Computed values

tetragonal Re2Al (#139) by MS2 => cell volume V (6 atoms) 84.30 Å³